{"compound": "orthorhombic Ba6In2Bi", "space_group": "Immm", "method": "r2SCAN meta-GGA", "formation energy relative to the convex hull [meV/atom]": 86, "cohesive energy per atom [eV/atom]": 2.70, "density [g/cm³]": 4.91, "DFT+SOC formation energy [eV/atom]": -0.548}
{"compound": "rhombohedral PbSn2Br6", "space_group": "R-3m", "method": "r2SCAN+rVV10", "formation energy relative to the convex hull [meV/atom]": 49, "cohesive energy per atom [eV/atom]": 2.96, "density [g/cm³]": 4.98, "DFT+SOC formation energy [eV/atom]": -0.818}
{"compound": "cubic TiMnPtAl", "space_group": "F-43m", "method": "r2SCAN meta-GGA", "formation energy relative to the convex hull [meV/atom]": 44, "cohesive energy per atom [eV/atom]": 5.00, "density [g/cm³]": 9.92, "DFT+SOC formation energy [eV/atom]": -0.708}
{"compound": "cubic Sr6Mg23", "space_group": "Fm-3m", "method": "r2SCAN meta-GGA", "formation energy relative to the convex hull [meV/atom]": 0.0, "cohesive energy per atom [eV/atom]": 1.81, "density [g/cm³]": 2.18}
{"compound": "tetragonal SrCa2YRh", "space_group": "P4/mmm", "method": "r2SCAN meta-GGA", "formation energy relative to the convex hull [meV/atom]": 95, "cohesive energy per atom [eV/atom]": 3.36, "density [g/cm³]": 3.40}
{"compound": "orthorhombic RaCa2(CO3)2F2", "space_group": "Cmcm", "method": "r2SCAN meta-GGA", "formation energy relative to the convex hull [meV/atom]": 0.0, "cohesive energy per atom [eV/atom]": 5.90, "density [g/cm³]": 4.35, "DFT+SOC formation energy [eV/atom]": -2.843}
{"compound": "orthorhombic BaNiC2", "space_group": "Amm2", "method": "r2SCAN meta-GGA", "formation energy relative to the convex hull [meV/atom]": 51, "cohesive energy per atom [eV/atom]": 5.58, "density [g/cm³]": 5.80}
{"compound": "rhombohedral K2PbBeBr6", "space_group": "R3", "method": "r2SCAN+rVV10", "formation energy relative to the convex hull [meV/atom]": 104, "cohesive energy per atom [eV/atom]": 3.15, "density [g/cm³]": 3.61, "DFT+SOC formation energy [eV/atom]": -1.355}
{"compound": "monoclinic Hg2MnCl6", "space_group": "C2/m", "method": "r2SCAN+U+rVV10", "formation energy relative to the convex hull [meV/atom]": 26, "density [g/cm³]": 5.01, "DFT+SOC formation energy [eV/atom]": -1.024}
{"compound": "monoclinic Ag2Mg(CO3)2", "space_group": "C2/m", "method": "r2SCAN meta-GGA", "formation energy relative to the convex hull [meV/atom]": 50, "cohesive energy per atom [eV/atom]": 5.03, "density [g/cm³]": 4.91}
{"compound": "Na2Ca(SO4)2", "space_group": "C2/c", "method": "r2SCAN meta-GGA", "formation energy relative to the convex hull [meV/atom]": 0.0, "cohesive energy per atom [eV/atom]": 4.69, "density [g/cm³]": 2.82, "experiment": "density 2.8 g/cm³ (glauberite, given as specific gravity)"}
{"compound": "C14H12MnN2O4S", "space_group": "P-1", "method": "r2SCAN+rVV10", "formation energy relative to the convex hull [meV/atom]": 197, "cohesive energy per atom [eV/atom]": 5.12, "density [g/cm³]": 1.80}
{"compound": "monoclinic RbAgHfSeS2", "space_group": "P2_1/m", "method": "r2SCAN+rVV10", "formation energy relative to the convex hull [meV/atom]": 0.0, "cohesive energy per atom [eV/atom]": 4.60, "density [g/cm³]": 5.82, "DFT+SOC formation energy [eV/atom]": -1.343}
{"compound": "Ra2FePuO6", "space_group": "Fm-3m", "method": "r2SCAN+U", "formation energy relative to the convex hull [meV/atom]": 0.0, "density [g/cm³]": 9.40, "DFT+SOC formation energy [eV/atom]": -2.851}
{"compound": "RbOsO4F", "space_group": "C2/m", "method": "r2SCAN meta-GGA", "formation energy relative to the convex hull [meV/atom]": 0.0, "cohesive energy per atom [eV/atom]": 4.57, "density [g/cm³]": 3.77, "DFT+SOC formation energy [eV/atom]": -1.557}
{"compound": "monoclinic Tl2PmP2S7", "space_group": "C2/m", "method": "r2SCAN+rVV10", "remark": "4f levels left out", "formation energy relative to the convex hull [meV/atom]": 0.0, "density [g/cm³]": 4.66, "DFT+SOC formation energy [eV/atom]": -0.873}
{"compound": "triclinic C16H19ClO2S", "space_group": "P-1", "method": "r2SCAN+rVV10", "formation energy relative to the convex hull [meV/atom]": 162, "cohesive energy per atom [eV/atom]": 4.72, "density [g/cm³]": 1.43}
{"compound": "monoclinic Mg4SnSe6", "space_group": "Cc", "method": "r2SCAN+rVV10", "formation energy relative to the convex hull [meV/atom]": 100, "cohesive energy per atom [eV/atom]": 3.54, "density [g/cm³]": 3.92, "DFT+SOC formation energy [eV/atom]": -1.091}
{"compound": "monoclinic RbTlFeBr4", "space_group": "P2_1", "method": "r2SCAN+U+rVV10", "formation energy relative to the convex hull [meV/atom]": 35, "density [g/cm³]": 4.71, "DFT+SOC formation energy [eV/atom]": -1.160}
{"compound": "wurtzite InAs", "method": "r2SCAN+rVV10", "formation energy relative to the convex hull [meV/atom]": 7, "cohesive energy per atom [eV/atom]": 3.21, "density [g/cm³]": 5.60, "experiment": "InAs (F-43m): cohesive energy 144.3 kcal/mol; InAs (zincblende, F-43m): density 5.7 g/cm³ (298 K)"}
{"compound": "LiPb2BiTe4", "space_group": "P2/m", "method": "r2SCAN+rVV10", "formation energy relative to the convex hull [meV/atom]": 32, "cohesive energy per atom [eV/atom]": 3.07, "density [g/cm³]": 7.47, "DFT+SOC formation energy [eV/atom]": -0.453}
{"compound": "monoclinic HgNiPuO6", "space_group": "C2/c", "method": "r2SCAN+U", "formation energy relative to the convex hull [meV/atom]": 91, "density [g/cm³]": 8.02, "DFT+SOC formation energy [eV/atom]": -1.582}
{"compound": "PbTe", "space_group": "Cm", "method": "r2SCAN+rVV10", "formation energy relative to the convex hull [meV/atom]": 85, "cohesive energy per atom [eV/atom]": 3.21, "density [g/cm³]": 7.90, "DFT+SOC formation energy [eV/atom]": -0.335, "experiment": "PbTe (Fm-3m): cohesive energy 465 kJ/mol (heats of formation), formation enthalpy -70.71 kJ/mol; PbTe (altaite, Fm-3m): density 8.16 g/cm³ (293 K)"}
{"compound": "monoclinic C3H5N5O", "space_group": "P2_1/c", "method": "r2SCAN+rVV10", "formation energy relative to the convex hull [meV/atom]": 77, "cohesive energy per atom [eV/atom]": 4.70, "density [g/cm³]": 1.68}
{"compound": "tetragonal Tl9YSe6", "space_group": "I4/m", "method": "r2SCAN+rVV10", "formation energy relative to the convex hull [meV/atom]": 13, "cohesive energy per atom [eV/atom]": 3.32, "density [g/cm³]": 8.70, "DFT+SOC formation energy [eV/atom]": -0.644}
{"compound": "orthorhombic PrScO3", "method": "r2SCAN meta-GGA", "remark": "4f levels left out", "formation energy relative to the convex hull [meV/atom]": 0.0, "density [g/cm³]": 5.91, "experiment": "density 5.965 g/cm³ (perovskite, from unit-cell volume)"}
{"compound": "orthorhombic Mg2(O2)F5", "space_group": "Cmmm", "method": "r2SCAN meta-GGA", "formation energy relative to the convex hull [meV/atom]": 50, "cohesive energy per atom [eV/atom]": 4.03, "density [g/cm³]": 2.95}
{"compound": "orthorhombic BaAg2SiS4", "space_group": "I222", "method": "r2SCAN meta-GGA", "formation energy relative to the convex hull [meV/atom]": 0.0, "cohesive energy per atom [eV/atom]": 4.10, "density [g/cm³]": 4.56}
{"compound": "triclinic C20H14Co", "space_group": "P-1", "method": "r2SCAN+rVV10", "formation energy relative to the convex hull [meV/atom]": 202, "cohesive energy per atom [eV/atom]": 5.41, "density [g/cm³]": 1.63}
{"compound": "thortveitite-type Zn2P2O7", "method": "r2SCAN meta-GGA", "formation energy relative to the convex hull [meV/atom]": 10, "cohesive energy per atom [eV/atom]": 4.87, "density [g/cm³]": 4.28, "experiment": "Zn2P2O7 (α, C2/c): density 4.13 g/cm³ (single crystal, X-ray density, X-ray diffraction)"}
{"compound": "triclinic C16H16NO2Ru", "space_group": "P-1", "method": "r2SCAN+rVV10", "formation energy relative to the convex hull [meV/atom]": 169, "cohesive energy per atom [eV/atom]": 5.07, "density [g/cm³]": 1.77}
{"compound": "CdCoP2O7", "space_group": "P1", "method": "r2SCAN+U", "formation energy relative to the convex hull [meV/atom]": 1, "density [g/cm³]": 4.53}